MACE-MPA-0 (machine-learned potential) gives Mg2 S1 Se3 Sn2 (space group No. 25) a lowest zone-centre optic mode frequency (negative when imaginary) of -56.32 cm-1. MACE-MPA-0 (machine-learned potential) gives the Sc-Cu-Ni compound Sc3CuNi2 (space group No. 123) a lowest zone-centre optic mode frequency (negative when imaginary) of 82.39 cm-1.